DFT results

monoclinic F2 H2 Sn1 (C2/c); rev-vdW-DF2; unit-cell volume 263.0 Å³; number of atoms in the cell 20
orthorhombic B2 Fe7 (Cmmm); DFT (r2SCAN); unit-cell volume (18 atoms) 182.7 Å³
orthorhombic Co5 Ta1 (Cmmm); SevenNet-l3i5 (machine-learned potential); unit-cell volume (12 atoms) 140.9 Å³
tetragonal Ce1 Ru2 Si2 (I4/mmm); DFT (r2SCAN); unit-cell volume 171.5 Å³; number of formula units Z 2
LiZrPtAl (F-43m); DFT (r2SCAN); unit-cell volume 253.8 Å³; number of formula units Z 4; volume per atom 15.86 Å³
Ta2NbVN4 (Amm2); DFT (PBE); unit-cell volume (Z = 2) 166.9 Å³
orthorhombic Cs5 Ni4 O9 (Imm2); DFT (r2SCAN); unit-cell volume (36 atoms) 814.3 Å³
monoclinic Au2 Ge1 Ni1 O4 (P2/m); r²SCAN+U; unit-cell volume (Z = 1) 95.36 Å³
tetragonal As1 Bi1 Lu2 (P4/nmm); SOGGA11; unit-cell volume 249.4 Å³; number of formula units Z 2
tetragonal As2 O5 (P41212); DFT (r2SCAN); unit-cell volume (28 atoms) 344.4 Å³
rhombohedral Be2 H1 N1 (R-3m); DFT (PBE); unit-cell volume (hexagonal axes, Z = 3) 84.96 Å³
orthorhombic Mn1 O4 Rb2 (Pnma); r²SCAN+U; unit-cell volume 513.8 Å³; number of formula units Z 4